First-principles data

With HSE06, we obtain for RbNaCoMnSe3 in P212121, no. 19 a calculated minimum direct energy gap of 2.85 eV and a calculated density of 3.96 g cm⁻³. With r2SCAN+rVV10 with HSE06 band edges, we obtain for F on S's site in CdAlSbS in R3m a (+/-) thermodynamic transition level above the valence band edge of 0.76 eV and a (+/-) thermodynamic transition level below the conduction band edge of 0.28 eV. With r2SCAN, we obtain for Y3RhPt2InGe2 in Amm2, no. 38 a mean Bader effective charge Q_B of Y of 1.74 e, a mean Bader effective charge Q_B of Rh of -1.02 e, a mean Bader effective charge Q_B of Pt of -1.76 e, a mean Bader effective charge Q_B of In of -0.01 e and a mean Bader effective charge Q_B of Ge of -0.34 e. Calculations on Y4MnOS6 in P63mc, no. 186 with r2SCAN and HSE06 yield a highest polar LO phonon frequency of 470 cm-1.